DFT results

Crystal; Space group; Theory; Computed electronic band gap [eV]
Tl3VO4; P63; DFT-r2SCAN; 2.88